Calculated properties

HSE06 run on Na2ScSbSe4 [P2/m, No. 10] finished: computed minimum direct band gap = 1.86 eV, computed band gap with SOC = 1.72 eV, computed smallest direct gap including spin–orbit coupling (SOC) = 1.78 eV
HSE06 run on C9H10N4S2 [P-1, No. 2] finished: computed minimum direct band gap = 4.24 eV, computed band gap with SOC = 4.21 eV
HSE06 run on manganese rhodium telluride MnRh2Te4 [Fd-3m, No. 227] finished: computed minimum direct band gap = 1.18 eV
HSE06 run on HgHfGeO5 [C2/c] finished: computed minimum direct band gap = 3.62 eV, computed band gap with SOC = 3.51 eV, computed smallest direct gap including spin–orbit coupling (SOC) = 3.59 eV
LC-ωPBE run on CeWO4Cl [Pc, No. 7], geometry: r2SCAN+U finished: computed minimum direct band gap = 8.73 eV
HSE06 run on Li5AlCl8 [Cmmm] finished: computed minimum direct band gap = 6.83 eV, computed band gap with SOC = 6.77 eV
HSE06 run on cesium praseodymium samarium selenide Cs3PrSm2Se6 [C2/m, No. 12] (remark: 4f levels left out) finished: computed minimum direct band gap = 2.95 eV
r²SCAN+U+rVV10 run on CsFe2GeI8 [P1] finished: computed minimum direct band gap = 1.09 eV, computed band gap with SOC = 0.94 eV